| Formula | Space group | Functional | Result |
|---|---|---|---|
| Zr2N | P-3m1, trigonal | r²SCAN | E_above_hull 38 meV atom⁻¹; E_coh 6.73 eV per atom; D(E_F) 0.63 per eV per atom; γ_band 4.47 mJ/(mol K²); density 6.65 g/cc |
| LiIrSn4 | I4/mcm, tetragonal | r²SCAN | E_above_hull 0.0 meV atom⁻¹; E_coh 3.91 eV per atom; D(E_F) 0.20 per eV per atom; γ_band 2.88 mJ/(mol K²); density 8.96 g/cc; spin-orbit-corrected formation energy per atom -0.273 eV per atom |
| Rb3PaU2Se6 | C2/m, monoclinic | r2SCAN+rVV10 | E_above_hull 8 meV atom⁻¹; E_coh 4.72 eV per atom; D(E_F) 0.44 per eV per atom; γ_band 12.6 mJ/(mol K²); density 6.37 g/cc; spin-orbit-corrected formation energy per atom -1.575 eV per atom |
| MgTiNiRh | F-43m, cubic | r²SCAN | E_above_hull 76 meV atom⁻¹; E_coh 4.64 eV per atom; D(E_F) 0.72 per eV per atom; γ_band 6.76 mJ/(mol K²); density 6.93 g/cc |
| Zr6PtBi | Pm-3, cubic | r²SCAN | E_above_hull 54 meV atom⁻¹; E_coh 5.71 eV per atom; D(E_F) 0.56 per eV per atom; γ_band 10.56 mJ/(mol K²); density 9.20 g/cc; spin-orbit-corrected formation energy per atom -0.431 eV per atom |
| Na2PbInF8 | Pmmm, orthorhombic | r²SCAN | E_above_hull 58 meV atom⁻¹; E_coh 3.88 eV per atom; D(E_F) 0.10 per eV per atom; γ_band 2.9 mJ/(mol K²); density 5.56 g/cc; spin-orbit-corrected formation energy per atom -2.652 eV per atom |
| BaGa4Ge3 | P4/mmm, tetragonal | r²SCAN | E_above_hull 121 meV atom⁻¹; E_coh 3.33 eV per atom; D(E_F) 0.28 per eV per atom; γ_band 5.28 mJ/(mol K²); density 6.03 g/cc |
| Ni3Al7 | Im-3m, cubic | r²SCAN | E_above_hull 34 meV atom⁻¹; E_coh 4.36 eV per atom; D(E_F) 0.26 per eV per atom; γ_band 6.0 mJ/(mol K²); density 4.22 g/cc |
| Ac2AgOsO8 | P-1, triclinic | r²SCAN | E_above_hull 18 meV atom⁻¹; E_coh 5.41 eV per atom; D(E_F) 0.19 per eV per atom; γ_band 5.3 mJ/(mol K²); density 8.55 g/cc; spin-orbit-corrected formation energy per atom -2.015 eV per atom |
| KTl3(CO3)4 | R32, rhombohedral | r²SCAN | E_above_hull 88 meV atom⁻¹; E_coh 4.83 eV per atom; D(E_F) 0.22 per eV per atom; γ_band 10.4 mJ/(mol K²); density 5.32 g/cc; spin-orbit-corrected formation energy per atom -1.225 eV per atom |
| V14MoAu | P4/mmm, tetragonal | r²SCAN | E_above_hull 0.0 meV atom⁻¹; E_coh 4.72 eV per atom; D(E_F) 0.96 per eV per atom; γ_band 36.3 mJ/(mol K²); density 7.64 g/cc; spin-orbit-corrected formation energy per atom -0.076 eV per atom |
| YFe2B6 | Immm, orthorhombic | r²SCAN | E_above_hull 34 meV atom⁻¹; E_coh 6.07 eV per atom; D(E_F) 0.23 per eV per atom; γ_band 4.86 mJ/(mol K²); density 5.50 g/cc |